Compound  Symmetry  Functional  Result
monoclinic ScAlNb<sub>2</sub>O<sub>8</sub>  P2, #3  r2SCAN meta-GGA  mean coefficient of linear thermal expansion at T = 300 K 4.746 ×10⁻⁶ K⁻¹; average Grüneisen parameter at 300 K 1.038; Cp (300 K) 217.9 J/(mol K); standard entropy at 298.15 K 185.4 J/(mol K)
BaSr2Pt  Cc  r2SCAN meta-GGA  energy above the hull (EAH) 16 meV atom⁻¹; crystal binding energy relative to isolated atoms 3.38 eV atom⁻¹; density of states at the Fermi level 0.71 per eV per atom; band-structure Sommerfeld coefficient γ<sub>band</sub> 6.72 mJ/(mol K²); mass per unit volume 4.67 g/cc; formation energy per atom including spin-orbit coupling -0.524 eV atom⁻¹
orthorhombic BeSeO<sub>3</sub>·H<sub>2</sub>O  P2<sub>1</sub>2<sub>1</sub>2<sub>1</sub>, #19  r2SCAN meta-GGA  heat capacity at constant volume (50 K) 18.4 J/(mol K); heat capacity at constant volume (100 K) 44.0 J/(mol K); heat capacity at constant volume (200 K) 83.2 J/(mol K); heat capacity at constant volume (298 K) 112.8 J/(mol K); heat capacity at constant volume (600 K) 155.2 J/(mol K); heat capacity at constant volume (1000 K) 174.4 J/(mol K)
BaCa3Zn2  P4mm  r2SCAN meta-GGA  energy above the hull (EAH) 22 meV atom⁻¹; crystal binding energy relative to isolated atoms 2.02 eV atom⁻¹; density of states at the Fermi level 0.73 per eV per atom; band-structure Sommerfeld coefficient γ<sub>band</sub> 10.38 mJ/(mol K²); mass per unit volume 3.25 g/cc